Na3Ca3P2Sb (space group P-62m); DFT-PBEsol; cell volume V (9 atoms): 216.5 Å³
Au3Ho (space group Pmmn); MS2; cell volume (Z = 2): 150.6 Å³
Pb2MgI6 (space group C2/m); PET-MAD-S 1.6+D3(BJ) (machine-learned potential); unit-cell volume: 723.4 Å³; number of atoms in the cell: 18
ordered Sn0.5Ge0.25Si0.25O2 (space group Imm2); rigid-ion Morse (force field); unit cell volume (24 atoms): 250.8 Å³; volume per atom: 10.45 Å³
ordered Sr0.5Ca0.5TiO3 (space group P4mm); MACE-MPA-0 (machine-learned potential); volume of the conventional unit cell (10 atoms): 121.8 Å³
InAg5Y6 (space group Cmmm); DFT-r2SCAN; volume of the conventional unit cell (Z = 2): 584.6 Å³
strontium dioxide (SrO2) (space group I4/mmm); PET-OMAD-S (machine-learned potential); cell volume (Z = 2): 81.88 Å³
TlLuSeTe (space group R3m); MACE-MPA-0 (machine-learned potential); volume of the conventional unit cell (hexagonal axes): 378.2 Å³; number of atoms in the cell: 12
Cd2SSe (space group I2_12_12_1); DFT-r2SCAN; volume of the unit cell: 867.8 Å³; number of formula units Z: 8
SnGe2Te3 (space group P3m1); DFT-PBEsol; cell volume V (6 atoms): 165.4 Å³
wurtzite gallium mononitride; PET-OMAD-S+D3(BJ) (machine-learned potential); cell volume (Z = 2): 44.75 Å³; volume per atom: 11.19 Å³
Co2GeSi (space group P2_1); MACE-MPA-0 (machine-learned potential); unit cell volume: 92.31 Å³; number of formula units Z: 2
TlFeS2 (space group C2/m); DFT (LDA) (remark: not the ground state; doubtful); cell volume V (16 atoms): 320.7 Å³; volume per atom: 20.04 Å³
In2Sb2S3Se3 (space group R3m); rVV10; unit cell volume (hexagonal axes): 773.3 Å³; number of formula units Z: 3
TiWSiGe3 (space group Amm2); optB86b-vdW; unit cell volume: 183.0 Å³; number of formula units Z: 2
ordered K0.5Na2.5H2F (space group Cmmm); DFT-PBEsol; conventional cell volume (24 atoms): 352.8 Å³
Sr2Mn2O5 (space group Cmcm); r2SCAN+U; cell volume (36 atoms): 482.0 Å³
Pd2Rh2Sr5Ge4H5F (space group I-4m2); DFT-r2SCAN; volume of the unit cell: 692.4 Å³; number of atoms in the cell: 38
Pt2PdFe3 (space group P3m1); SevenNet-l3i5 (machine-learned potential); cell volume V: 81.64 Å³; number of atoms in the cell: 6
C15 Ru2La; optB86b-vdW; volume of the unit cell: 448.8 Å³; number of formula units Z: 8; volume per atom: 18.70 Å³
Co4RuNi3Si3Ge (space group Pm); PET-OMat-S (machine-learned potential); cell volume (12 atoms): 136.1 Å³; volume per atom: 11.34 Å³
AuAgMgY (space group F-43m); DFT-r2SCAN; cell volume (16 atoms): 331.4 Å³; volume per atom: 20.71 Å³
AlInGa6As8 (space group I-42m); PET-OMat-S (machine-learned potential); unit cell volume: 782.8 Å³; number of formula units Z: 2; volume per atom: 24.46 Å³
In4CuAu (space group P4/mmm); mBEEF; unit cell volume (Z = 1): 131.7 Å³; volume per atom: 21.96 Å³
AlZn4Ag5 (space group P4/mmm); revTPSS; volume of the conventional unit cell: 152.3 Å³; number of atoms in the cell: 10
thallium monobromide (TlBr) (space group P6_3/mmc); PET-OMAD-S (machine-learned potential); conventional cell volume (4 atoms): 139.9 Å³; volume per atom: 34.97 Å³
GaPtTiLi (space group F-43m); PET-OMAD-S (machine-learned potential); cell volume (Z = 4): 223.2 Å³; volume per atom: 13.95 Å³
Hf3GeO8 (space group P-43m); SOGGA11; cell volume (Z = 1): 127.6 Å³
barium molybdate(VI) (BaMoO4) (space group I4_1/amd); PET-OMat-S (machine-learned potential); unit cell volume (24 atoms): 474.8 Å³
Sb5Te4 (space group P-3m1); DFT-r2SCAN; unit cell volume (9 atoms): 291.0 Å³
Na4GaBr5 (space group C2/m); DFT-r2SCAN; unit cell volume: 543.1 Å³; number of formula units Z: 2; volume per atom: 27.16 Å³
GaY (space group Cmcm); DFT-r2SCAN; cell volume V (8 atoms): 191.2 Å³